DFT results

When SrMn2C2 (I4/mmm) is calculated with PBEsol+DMFT, the electronic heat capacity coefficient is 26.070 mJ/(mol K²).

When Ru4IrCoSi2 (P-4m2, no. 115) (on the lattice of Fe4IrCoSi2) is calculated with PBEsol+DMFT, the electronic heat capacity coefficient is 72.136 mJ/(mol K²).

When gamma-titanium aluminide (TiAl) is calculated with PBEsol+DMFT, the electronic heat capacity coefficient is 5.846 mJ/(mol K²).

When Zr2Ti2PbP (I4mm, no. 107) is calculated with PBEsol+DMFT, the electronic heat capacity coefficient is 14.682 mJ/(mol K²).

When Fe4AuGeC2 (P-6m2, no. 187) is calculated with PBEsol+DMFT, the electronic heat capacity coefficient is 99.52 mJ/(mol K²).

When Ti3GeN2 (P63/mmc, no. 194) is calculated with PBEsol+DMFT, the electronic heat capacity coefficient is 7.536 mJ/(mol K²).

When VPSe (Immm, no. 71) (+0.75% biaxial strain in the (001) plane) is calculated with PBEsol+DMFT, the electronic heat capacity coefficient is 12.387 mJ/(mol K²).

When a (0001) film of Ti6Bi2N (about 14 Å thick (on the ordered crystal's own axes), with Sb for the outermost Bi) is calculated with PBEsol+DMFT, the electronic heat capacity coefficient is 43.434 mJ/(mol K²).

When Co5Al (P-62m) (+2% biaxial strain in the (0001) plane, other dimensions held) is calculated with PBEsol+DMFT, the electronic heat capacity coefficient is 67.62 mJ/(mol K²).

We ran PBEsol+DMFT on Nb2S (P4/nmm) and found that its electronic heat capacity coefficient is 5.901 mJ/(mol K²).

We ran PBEsol+DMFT on TiSnTaS6 (R3, no. 146) and found that its electronic heat capacity coefficient is 4.005 mJ/(mol K²).

We ran PBEsol+DMFT on Y2CoNiB2N2 (P-4m2, no. 115) and found that its electronic heat capacity coefficient is 8.472 mJ/(mol K²).

When a (001) thin film of TiNiCu2 (about 10 Å thick ({001} on the underlying tetragonal axes)) is calculated with PBEsol+DMFT, the electronic heat capacity coefficient is 7.144 mJ/(mol K²).

When Hf5FeAg4 (P4/mmm, no. 123) is calculated with PBEsol+DMFT, the electronic heat capacity coefficient is 27.69 mJ/(mol K²).

We ran PBEsol+DMFT on a (010) film of Nb3Pd (about 9 Å thick ({110} on the underlying cubic axes)) and found that its electronic heat capacity coefficient is 11.672 mJ/(mol K²).

When W2Pt4Ni3 (C2/m, no. 12) is calculated with PBEsol+DMFT, the electronic heat capacity coefficient is 11.268 mJ/(mol K²).